Computed values

Pt(111) (Fm-3m) on SrPd$_2$(111) (Fd-3m); r2SCAN+rVV10; ideal work of separation 2.92 J m-2; minimum interfacial distance 2.72 Å; contact potential difference 2.97 eV
BaSiF6 [R-3m]; r²SCAN; Ba 5p orbital occupancy per atom 6.0; centroid of the occupied Ba 5p PDOS (E$_{VBM}$ = 0) -8.92 eV; Si 3p orbital occupancy per atom 0.6; centroid of the occupied Si 3p PDOS (E$_{VBM}$ = 0) -4.08 eV; F 2p orbital occupancy per atom 5.7; centroid of the occupied F 2p PDOS (E$_{VBM}$ = 0) -2.00 eV
trigonal YCuSeS [P3m1]; r2SCAN + SOC; intrinsic carrier conc. (T = 900 K) 3.5e+16 per cm³
tetragonal Sc$_3$Zr [P4/mmm]; r²SCAN; compression modulus 61 GPa
H-phase Ti$_2$CS; r²SCAN; magnetic moment 0.00 μB/atom
DyH$_2$(111) (Fm-3m)/GaN(110) (F-43m); r2SCAN+rVV10 with HSE06 band edges (remark: this method failed a lab check: a barrier's change between two metals on one substrate; 4f levels left out); Φ$_{Bn}$ 0.685 eV; Φ$_{Bp}$ 2.32 eV
hexagonal Mg$_2$Sn$_3$O$_8$ [P6$_3$mc]; r2SCANh; calculated band gap 3.86 eV
trigonal Ba$_6$Rh$_2$Ag [P-31m]; r²SCAN; formation energy from the elements -0.21 eV atom⁻¹